DFT results

Q: What does LAK give for Ti2Pt2NiCuAl2 (P-4m2)?
A: The volume of the conventional unit cell (Z = 1) is 115.7 Å³ and the volume per atom is 14.47 Å³.

Q: What does vdW-DF2 give for La4PdCuZn2 intermetallic (P-6m2)?
A: The unit cell volume (8 atoms) is 237.5 Å³.

Q: What does DFT-PBEsol give for the magnesium cerium lutetium germanide MgCeLuGe2 (Cmmm)?
A: The unit cell volume is 435.0 Å³ and the number of atoms in the cell is 20.

Q: What does DFT-PBEsol give for Li3YPt2In2 intermetallic (R3m)?
A: The volume of the conventional unit cell (hexagonal axes, Z = 3) is 419.5 Å³ and the volume per atom is 17.48 Å³.

Q: What does SevenNet-l3i5 (machine-learned potential) give for HfV2W3 intermetallic (Cmmm)?
A: The unit cell volume (12 atoms) is 194.8 Å³.

Q: What does PET-MAD-S 1.6+D3(BJ) (machine-learned potential) give for the scandium indium nitride ScInN2 (R-3m)?
A: The volume of the conventional unit cell (hexagonal axes) is 141.2 Å³ and the number of formula units Z is 3.

Task: estimate the PET-OMat-S (machine-learned potential) result for Ta3Nb3Mo2 (R-3m).
Answer: cell volume (hexagonal axes, 24 atoms) 421.1 Å³

Task: estimate the DFT (LDA) result for the indium bismuth sulfide In2BiS (R-3m).
Answer: conventional cell volume (hexagonal axes, 12 atoms) 303.3 Å³

Q: What does DFT (r2SCAN) give for Ge2SiN4 (Imma)?
A: The unit cell volume is 262.1 Å³ and the number of formula units Z is 4.

Q: What does DFT (r2SCAN) give for LaSeO3Cl (P2_1/m)?
A: The unit cell volume (Z = 2) is 283.2 Å³.

Q: What does DFT (r2SCAN) give for HfZrMo2Ge2 (I4mm)?
A: The unit-cell volume is 210.3 Å³ and the number of formula units Z is 2.

Task: estimate the DFT-PBE result for Au.
Answer: conventional cell volume (4 atoms) 72.83 Å³

Q: What does DFT (r2SCAN) give for the sodium indium arsenide NaInAs (C2/m)?
A: The unit cell volume (Z = 4) is 322.7 Å³ and the volume per atom is 26.89 Å³.

Task: estimate the DFT-PBE result for Ti2AlSi2Ge (C2).
Answer: unit-cell volume (Z = 2) 183.4 Å³

Q: What does hybrid DFT (HSE06) give for SrNiAu2 intermetallic (R3m)?
A: The unit cell volume (hexagonal axes) is 271.4 Å³ and the number of formula units Z is 3.

Q: What does PET-MAD-S 1.6 (machine-learned potential) give for zinc-blende SiGe (F-43m)?
A: The volume of the unit cell (8 atoms) is 171.3 Å³.